Simulation summary

Compound; Symmetry; Theory; Result
MgPd₁₄As; #38; r2SCAN; "volume of the conventional unit cell (32 atoms) 481.0 Å³; volume per atom 15.03 Å³"
Mg2ZnN2; I4/mmm; r2SCAN; cell volume V (10 atoms) 118.3 Å³
RuPt₅; #12; LDA; "cell volume 174.0 Å³; number of atoms in the cell 12"
MgAl₂; #227; r2SCAN; "cell volume V 440.9 Å³; number of formula units Z 8"
AuAg₃In₂; #6; PBEsol; unit cell volume (6 atoms) 109.9 Å³
HfWV₂C₄; #12; BEEF-vdW; "volume of the conventional unit cell 163.9 Å³; number of atoms in the cell 16"
Ag₄S₂F₃; #15; r2SCAN; "volume of the unit cell 575.3 Å³; number of atoms in the cell 36; volume per atom 15.98 Å³"
Si11C; Cm; PET-OMat-S (machine-learned potential); "unit cell volume (24 atoms) 443.5 Å³; volume per atom 18.48 Å³"
Ru₅Rh; #12; PET-OMat-S (machine-learned potential); "unit-cell volume (Z = 2) 166.2 Å³; volume per atom 13.85 Å³"
lithium tetrachlorogallate (LiGaCl₄); #82; SevenNet-l3i5 (machine-learned potential); "unit cell volume (Z = 2) 373.9 Å³; volume per atom 31.16 Å³"
CuSnAsSb; #160; PBEsol; volume of the conventional unit cell (hexagonal axes, Z = 3) 307.7 Å³
NaGaTe₂; #15; r²SCAN+rVV10; "unit cell volume 1993 Å³; number of formula units Z 16"
K4NbSe4F; P-43m; r2SCAN; "unit cell volume 329.1 Å³; number of atoms in the cell 10"
Sr₂SnGaSi; #6; BEEF-vdW; "unit cell volume 143.2 Å³; number of atoms in the cell 5"
Ru2VO4F2; Pc; r²SCAN+U; "unit cell volume 196.4 Å³; number of atoms in the cell 18; volume per atom 10.91 Å³"
NbNi₂As₃; #62; r²SCAN+rVV10; "cell volume 361.4 Å³; number of atoms in the cell 24; volume per atom 15.06 Å³"
CoPd₂Ni₃GeSi₅; #25; MACE-MPA-0 (machine-learned potential); "unit cell volume 151.9 Å³; number of formula units Z 1"
infinite-layer CaFeO₂; #123; MACE-MPA-0 (machine-learned potential); "volume of the conventional unit cell (Z = 1) 52.08 Å³; volume per atom 13.02 Å³"
Nb₆V₃O₁₁; #8; r²SCAN+U; cell volume (40 atoms) 464.0 Å³
magnesium hafnate (MgHfO₃); #148; r2SCAN; "unit cell volume (hexagonal axes) 340.5 Å³; number of atoms in the cell 30"
stannic oxide (SnO₂); #186; PBE+D3(BJ); conventional cell volume (Z = 2) 79.63 Å³
Y₄Ir₃Au; #123; r2SCAN; "volume of the unit cell 165.8 Å³; number of atoms in the cell 8"
silver(I) carbonate (Ag₂CO₃); #11; PET-OMat-S+D3(BJ) (machine-learned potential); unit cell volume (12 atoms) 150.6 Å³
RaZnOS; #63; HSE06; "unit cell volume 331.8 Å³; number of atoms in the cell 16"
SnMoSe₃Te; #6; rev-vdW-DF2; "unit cell volume 148.3 Å³; number of formula units Z 1"
K₄PbCTe; #160; PBE; "volume of the conventional unit cell (hexagonal axes) 931.3 Å³; number of atoms in the cell 21"
NbCuSi; #62; r2SCAN; conventional cell volume (12 atoms) 167.2 Å³
Li₄RhH₄; #87; r2SCAN; "cell volume (Z = 2) 159.1 Å³; volume per atom 8.840 Å³"
Sr₄PdSe₃; #63; r²SCAN+rVV10; "cell volume V 950.7 Å³; number of atoms in the cell 32"
HfOs₄Zn₂Ge; #123; WC; "volume of the unit cell 115.5 Å³; number of atoms in the cell 8; volume per atom 14.44 Å³"
Mg3STe2; Imm2; PET-OMat-S (machine-learned potential); "unit cell volume 362.3 Å³; number of formula units Z 2; volume per atom 30.19 Å³"
Sn3SSeTe; I4mm; PBEsol; "volume of the conventional unit cell 328.1 Å³; number of atoms in the cell 12"